Simulation summary

With HSE06, we obtain for a complex of a hafnium-on-gallium substitution and a zirconium-on-gallium substitution in β-gallium oxide (C2/m) a defect magnetic moment μ in the q = +2 state of 0 Bohr magnetons. With HSE06, we obtain for a complex of substitutional sulfur and a fluorine interstitial defect in diamond cubic silicon (Fd-3m) a defect magnetic moment μ in the q = +1 state of 0 Bohr magnetons and a defect magnetic moment μ in the q = 0 state of 1 Bohr magnetons. With HSE06, we obtain for Ge on Zr's site next to Mg on Zr's site in monoclinic ZrO2 (P21/c) (remark: the host may rearrange around Ge_Zr–Mg_Zr(0)) a defect magnetic moment μ in the q = 0 state of 0 Bohr magnetons. With HSE06, we obtain for a complex of a carbon-on-silicon antisite and a silicon vacancy in 4H-silicon carbide (remark: C_Si–v_Si can rearrange into a lower defect) a defect magnetic moment μ in the q = -3 state of 1 Bohr magnetons.